Calculated properties

Calculations on Y2NiSi3 (P6/mmm) with DFT-r2SCAN yield a plasma frequency of 3.36 eV, an rms electron group velocity at EF of 4.63 ×10⁵ m/s, a resistivity–mean free path product (ρλ) of 21.2 ×10⁻¹⁶ Ω m², a ħω_p,min of 3.09 eV, a max. plasma freq. of 3.49 eV and a ρλ along the most favorable axis of 20.3 ×10⁻¹⁶ Ω m².

Calculations on TlHfH2Cl8 (C2/m) with r2SCAN+rVV10 yield a plasma frequency of 1.78 eV, an rms electron group velocity at EF of 4.79 ×10⁵ m/s, a resistivity–mean free path product (ρλ) of 73.9 ×10⁻¹⁶ Ω m², a ħω_p,min of 0.10 eV, a max. plasma freq. of 3.08 eV and a ρλ along the most favorable axis of 24.8 ×10⁻¹⁶ Ω m².

With DFT-r2SCAN, we obtain for LiCrN2 (Pna21) a plasma frequency of 1.46 eV, an rms electron group velocity at EF of 1.78 ×10⁵ m/s, a resistivity–mean free path product (ρλ) of 43.8 ×10⁻¹⁶ Ω m², a ħω_p,min of 1.24 eV, a max. plasma freq. of 1.67 eV and a ρλ along the most favorable axis of 33.4 ×10⁻¹⁶ Ω m².

Calculations on Mg2MoGa3 (Cmcm) with DFT-r2SCAN yield a plasma frequency of 3.79 eV, an rms electron group velocity at EF of 6.72 ×10⁵ m/s, a resistivity–mean free path product (ρλ) of 24.4 ×10⁻¹⁶ Ω m², a ħω_p,min of 3.41 eV, a max. plasma freq. of 4.32 eV and a ρλ along the most favorable axis of 18.5 ×10⁻¹⁶ Ω m².

Calculations on ScMoSi (Pnma) with DFT-r2SCAN yield a plasma frequency of 2.91 eV, an rms electron group velocity at EF of 3.33 ×10⁵ m/s, a resistivity–mean free path product (ρλ) of 20.5 ×10⁻¹⁶ Ω m², a ħω_p,min of 2.32 eV, a max. plasma freq. of 3.42 eV and a ρλ along the most favorable axis of 14.2 ×10⁻¹⁶ Ω m².

With DFT-r2SCAN, we obtain for Ti3Mo2Pt (Cmmm) a plasma frequency of 4.28 eV, an rms electron group velocity at EF of 3.91 ×10⁵ m/s, a resistivity–mean free path product (ρλ) of 11.2 ×10⁻¹⁶ Ω m², a ħω_p,min of 3.84 eV, a max. plasma freq. of 4.68 eV and a ρλ along the most favorable axis of 10.3 ×10⁻¹⁶ Ω m².

Calculations on Ba4GaSn3 (Pmm2) with DFT-r2SCAN yield a plasma frequency of 1.75 eV, an rms electron group velocity at EF of 3.44 ×10⁵ m/s, a resistivity–mean free path product (ρλ) of 66.6 ×10⁻¹⁶ Ω m², a ħω_p,min of 0.36 eV, a max. plasma freq. of 2.14 eV and a ρλ along the most favorable axis of 45.2 ×10⁻¹⁶ Ω m².

With DFT-r2SCAN, we obtain for Zr2AgAl3 (R-3m) a plasma frequency of 3.64 eV, an rms electron group velocity at EF of 4.24 ×10⁵ m/s, a resistivity–mean free path product (ρλ) of 16.9 ×10⁻¹⁶ Ω m², a ħω_p,min of 3.55 eV, a max. plasma freq. of 3.82 eV and a ρλ along the most favorable axis of 15.2 ×10⁻¹⁶ Ω m².

With DFT-r2SCAN, we obtain for Ba2Ga5Ge (Cmcm) a plasma frequency of 2.42 eV, an rms electron group velocity at EF of 4.34 ×10⁵ m/s, a resistivity–mean free path product (ρλ) of 39.8 ×10⁻¹⁶ Ω m², a ħω_p,min of 2.12 eV, a max. plasma freq. of 2.91 eV and a ρλ along the most favorable axis of 30.6 ×10⁻¹⁶ Ω m².

With DFT-r2SCAN, we obtain for LaSc2Ag2 (P4/mbm) a plasma frequency of 3.27 eV, an rms electron group velocity at EF of 3.78 ×10⁵ m/s, a resistivity–mean free path product (ρλ) of 20.2 ×10⁻¹⁶ Ω m², a ħω_p,min of 2.60 eV, a max. plasma freq. of 4.29 eV and a ρλ along the most favorable axis of 13.4 ×10⁻¹⁶ Ω m².

With DFT-r2SCAN, we obtain for ZrCoRhSn (F-43m) a plasma frequency of 1.97 eV, an rms electron group velocity at EF of 3.91 ×10⁵ m/s, a resistivity–mean free path product (ρλ) of 49.8 ×10⁻¹⁶ Ω m² and a current spin polarization of 100 %.

Calculations on Sr2Pd3PtSi4 (P-4m2) with DFT-r2SCAN yield a plasma frequency of 5.09 eV, an rms electron group velocity at EF of 6.74 ×10⁵ m/s, a resistivity–mean free path product (ρλ) of 13.1 ×10⁻¹⁶ Ω m², a ħω_p,min of 3.41 eV, a max. plasma freq. of 5.75 eV and a ρλ along the most favorable axis of 9.86 ×10⁻¹⁶ Ω m².

Calculations on Sr3Ag7Ge4 (C2/m) with DFT-r2SCAN yield a plasma frequency of 3.13 eV, an rms electron group velocity at EF of 4.84 ×10⁵ m/s, a resistivity–mean free path product (ρλ) of 25.2 ×10⁻¹⁶ Ω m², a ħω_p,min of 2.30 eV, a max. plasma freq. of 4.21 eV and a ρλ along the most favorable axis of 14.1 ×10⁻¹⁶ Ω m².

With DFT-r2SCAN, we obtain for La2Rh3Sn5 (Ibam) a plasma frequency of 2.15 eV, an rms electron group velocity at EF of 2.97 ×10⁵ m/s, a resistivity–mean free path product (ρλ) of 34.3 ×10⁻¹⁶ Ω m², a ħω_p,min of 1.80 eV, a max. plasma freq. of 2.41 eV and a ρλ along the most favorable axis of 28.8 ×10⁻¹⁶ Ω m².

With DFT-r2SCAN, we obtain for CaLa2Pd9 (R-3m) a plasma frequency of 2.73 eV, an rms electron group velocity at EF of 3.50 ×10⁵ m/s, a resistivity–mean free path product (ρλ) of 25.6 ×10⁻¹⁶ Ω m², a ħω_p,min of 1.49 eV, a max. plasma freq. of 3.17 eV and a ρλ along the most favorable axis of 19.4 ×10⁻¹⁶ Ω m².

With DFT-r2SCAN, we obtain for VAu6Zn (P4/mmm) a plasma frequency of 2.82 eV, an rms electron group velocity at EF of 3.90 ×10⁵ m/s, a resistivity–mean free path product (ρλ) of 27.0 ×10⁻¹⁶ Ω m², a ħω_p,min of 2.79 eV, a max. plasma freq. of 2.83 eV and a ρλ along the most favorable axis of 26.2 ×10⁻¹⁶ Ω m².

With DFT-r2SCAN, we obtain for TiVSi2As2 (P4mm) a plasma frequency of 3.15 eV, an rms electron group velocity at EF of 3.86 ×10⁵ m/s, a resistivity–mean free path product (ρλ) of 19.9 ×10⁻¹⁶ Ω m², a ħω_p,min of 1.86 eV, a max. plasma freq. of 3.62 eV and a ρλ along the most favorable axis of 15.2 ×10⁻¹⁶ Ω m².

Calculations on MgTa2Pd9 (P4/mmm) with DFT-r2SCAN yield a plasma frequency of 2.18 eV, an rms electron group velocity at EF of 3.82 ×10⁵ m/s, a resistivity–mean free path product (ρλ) of 47.7 ×10⁻¹⁶ Ω m², a ħω_p,min of 1.78 eV, a max. plasma freq. of 2.36 eV and a ρλ along the most favorable axis of 41.1 ×10⁻¹⁶ Ω m².

Calculations on Pd8GeTe2 (C2/m) with DFT-r2SCAN yield a plasma frequency of 3.53 eV, an rms electron group velocity at EF of 4.61 ×10⁵ m/s, a resistivity–mean free path product (ρλ) of 19.9 ×10⁻¹⁶ Ω m², a ħω_p,min of 2.74 eV, a max. plasma freq. of 3.92 eV and a ρλ along the most favorable axis of 15.8 ×10⁻¹⁶ Ω m².

With DFT-r2SCAN, we obtain for Pd8InSi2 (C2/m) a plasma frequency of 4.60 eV, an rms electron group velocity at EF of 5.89 ×10⁵ m/s, a resistivity–mean free path product (ρλ) of 14.6 ×10⁻¹⁶ Ω m², a ħω_p,min of 4.35 eV, a max. plasma freq. of 4.90 eV and a ρλ along the most favorable axis of 12.9 ×10⁻¹⁶ Ω m².

With DFT-r2SCAN, we obtain for ScMgAl (P63/mmc) a plasma frequency of 3.09 eV, an rms electron group velocity at EF of 5.11 ×10⁵ m/s, a resistivity–mean free path product (ρλ) of 29.3 ×10⁻¹⁶ Ω m², a ħω_p,min of 2.90 eV, a max. plasma freq. of 3.43 eV and a ρλ along the most favorable axis of 25.6 ×10⁻¹⁶ Ω m².

Calculations on Zr8Ni21 (P-1) with DFT-r2SCAN yield a plasma frequency of 1.69 eV, an rms electron group velocity at EF of 1.45 ×10⁵ m/s, a resistivity–mean free path product (ρλ) of 27.3 ×10⁻¹⁶ Ω m², a ħω_p,min of 1.52 eV, a max. plasma freq. of 1.80 eV and a ρλ along the most favorable axis of 24.3 ×10⁻¹⁶ Ω m².

Calculations on ScUTe3 (Cmcm) with r2SCAN+rVV10 yield a plasma frequency of 0.76 eV, an rms electron group velocity at EF of 2.12 ×10⁵ m/s, a resistivity–mean free path product (ρλ) of 205 ×10⁻¹⁶ Ω m², a ħω_p,min of 0.55 eV, a max. plasma freq. of 1.05 eV and a ρλ along the most favorable axis of 108 ×10⁻¹⁶ Ω m².

Calculations on TiCo4Zn (F-43m) with DFT-r2SCAN yield a plasma frequency of 4.07 eV, an rms electron group velocity at EF of 2.69 ×10⁵ m/s, a resistivity–mean free path product (ρλ) of 8.82 ×10⁻¹⁶ Ω m² and a current spin polarization of 7 %.